Calculated properties

Calculations on In(101)/lithium niobate-type LiNbO3(11−20) with r2SCAN+rVV10 with HSE06 band edges yield an n-type Schottky barrier of 0.52 eV.
Calculations on CuS on a CdS(0001) substrate with r2SCAN with HSE06 band edges (remark: this method failed its lab check) yield an n-type Schottky barrier of 0.54 eV and a p-type Schottky barrier of 1.62 eV.
Calculations on a film of NdGa2(10-12) [P6/mmm] on CdSe(100) [F-43m] with r2SCAN+rVV10 with HSE06 band edges (remark: this method failed a lab check: a barrier's change between two metals on one substrate; 4f levels left out) yield an n-type Schottky barrier of 0.0954 eV and a p-type Schottky barrier of 1.29 eV.
With r2SCAN+rVV10 with HSE06 band edges, we obtain for ML MoTe2 supported on PtTe2 (remark: this method failed a lab check: a barrier's change between two contacts, against spectra) an n-type Schottky barrier of 0.577 eV and a p-type Schottky barrier of 0.799 eV.
With r2SCAN with HSE06 band edges, we obtain for LaGa2 on GaAs(110) (remark: this method failed its lab check) an n-type Schottky barrier of 0.49 eV and a p-type Schottky barrier of 0.74 eV.
With r2SCAN+rVV10 with HSE06 band edges, we obtain for a film of Ta2C(0001) [P-3m1] on Cs2GeF6(111) [Fm-3m] (remark: this method failed a lab check: a barrier's change between two metals on one substrate) an n-type Schottky barrier of 1.49 eV and a p-type Schottky barrier of 7.30 eV.
With r2SCAN+rVV10 with HSE06 band edges, we obtain for Fm-3m Pd(111) on P63/mmc MnTe(0001) (remark: this method failed a lab check: a barrier's change between two metals on one substrate) an n-type Schottky barrier of 0.949 eV and a p-type Schottky barrier of 0.116 eV.
Calculations on Ta(110) on Si3N4(10−10) (β-silicon nitride structure) with r2SCAN+rVV10 with HSE06 band edges yield an n-type Schottky barrier of 2.81 eV.
With r2SCAN+rVV10 with HSE06 band edges, we obtain for a film of Mg(0001) [P63/mmc] on Ge(111) [Fd-3m] (remark: this method failed a lab check: a barrier's change between two metals on one substrate) an n-type Schottky barrier of 0.493 eV and a p-type Schottky barrier of 0.178 eV.
With r2SCAN+rVV10 with HSE06 band edges, we obtain for a film of Ir(110) [Fm-3m] on YAlO3(001) [Pnma] (remark: this method failed a lab check: a barrier's change between two metals on one substrate) an n-type Schottky barrier of 4.56 eV and a p-type Schottky barrier of 2.80 eV.
With r2SCAN+rVV10 with HSE06 band edges, we obtain for Fm-3m YSe(100) on R-3 Zn2SiO4(11-20) (remark: this method failed a lab check: a barrier's change between two metals on one substrate) an n-type Schottky barrier of 0.575 eV and a p-type Schottky barrier of 4.28 eV.
Calculations on a film of Ru(0001) [P63/mmc] on GaAs(111)B [F-43m] with r2SCAN+rVV10 with HSE06 band edges (remark: this method failed a lab check: a barrier's change between two metals on one substrate) yield an n-type Schottky barrier of 0.700 eV and a p-type Schottky barrier of 0.606 eV. As measured, Ru on GaAs has a Schottky barrier for electrons of 0.9 eV (n-type, electron beam evaporated metal, I-V).
With r2SCAN+rVV10 with HSE06 band edges, we obtain for ML GaSe supported on Au(100) (remark: this method failed a lab check: a barrier's change between two contacts, against spectra) an n-type Schottky barrier of 0.979 eV and a p-type Schottky barrier of 2.009 eV.
With r2SCAN with HSE06 band edges, we obtain for Ta2B on an AlN(000-1) substrate (remark: this method failed its lab check) an n-type Schottky barrier of 1.83 eV and a p-type Schottky barrier of 3.78 eV.
With r2SCAN+rVV10 with HSE06 band edges, we obtain for a film of Ru(0001) [P63/mmc] on HgCdTe2(100) [P-4m2] [zincblende (110)] (remark: this method failed a lab check: a barrier's change between two metals on one substrate) an n-type Schottky barrier of -0.53 eV and a p-type Schottky barrier of 0.97 eV.
With r2SCAN+rVV10 with HSE06 band edges, we obtain for a film of NiAs(10-10) [P63/mmc] on HfO2(110) [Pca21] (remark: this method failed a lab check: a barrier's change between two metals on one substrate) an n-type Schottky barrier of 2.07 eV and a p-type Schottky barrier of 3.97 eV.